gadolinium tungstate [Pbcn]
functional: DFT-r2SCAN
elastic constant (C11): 39.8 GPa
elastic constant (C12): 12.4 GPa
elastic constant (C13): 14.4 GPa
elastic constant (C22): 69.9 GPa
elastic constant (C23): 47.9 GPa
elastic constant (C33): 75.7 GPa

KLiCeS3 [P21/m]
functional: r²SCAN+rVV10
elastic constant (C46): 6.2 GPa

Ti8Bi2Te [C2/m]
functional: DFT-r2SCAN
elastic constant (C44): 67.2 GPa
elastic constant (C55): 58.8 GPa
elastic constant (C66): 28.4 GPa
elastic constant (C15): 4.4 GPa
elastic constant (C25): 13.0 GPa
elastic constant (C35): -10.2 GPa

trinickel boride [I-4]
functional: DFT-r2SCAN
elastic constant (C16): 20.3 GPa

YRu2GaC [Cmcm]
functional: DFT-r2SCAN
elastic constant (C44): 45.4 GPa
elastic constant (C55): 79.6 GPa
elastic constant (C66): 54.1 GPa

FePd2Cu2 [C2/m]
functional: DFT-r2SCAN
elastic constant (C11): 241 GPa
elastic constant (C12): 170 GPa
elastic constant (C13): 117 GPa
elastic constant (C22): 214 GPa
elastic constant (C23): 142 GPa
elastic constant (C33): 249 GPa

Sc6SiSe5 [C2/m]
functional: DFT-r2SCAN
elastic constant (C11): 147 GPa
elastic constant (C12): 45.0 GPa
elastic constant (C13): 56.9 GPa
elastic constant (C22): 146 GPa
elastic constant (C23): 57.8 GPa
elastic constant (C33): 134 GPa

cesium europium bromide [Pnma]
functional: r²SCAN+rVV10
elastic constant (C11): 30.4 GPa
elastic constant (C12): 13.5 GPa
elastic constant (C13): 17.9 GPa
elastic constant (C22): 38.4 GPa
elastic constant (C23): 15.5 GPa
elastic constant (C33): 21.0 GPa

BaIn2Si3O10 [P21/m]
functional: DFT-r2SCAN
elastic constant (C44): 44.0 GPa
elastic constant (C55): 61.8 GPa
elastic constant (C66): 55.6 GPa
elastic constant (C15): -16.2 GPa
elastic constant (C25): 1.9 GPa
elastic constant (C35): -16.8 GPa

Ba3(CO3)Cl4 [Pnma]
functional: DFT-r2SCAN
elastic constant (C44): 15.5 GPa
elastic constant (C55): 13.1 GPa
elastic constant (C66): 21.9 GPa

Ba2Zn3Ga [Cm]
functional: DFT-r2SCAN
elastic constant (C11): 48.8 GPa
elastic constant (C12): 13.6 GPa
elastic constant (C13): 23.7 GPa
elastic constant (C22): 91.8 GPa

Ti2TaZn3 [P4/mmm]
functional: DFT-r2SCAN
elastic constant (C11): 241 GPa
elastic constant (C12): 61.9 GPa
elastic constant (C13): 103 GPa
elastic constant (C33): 180 GPa
elastic constant (C44): 119 GPa
elastic constant (C66): 44.7 GPa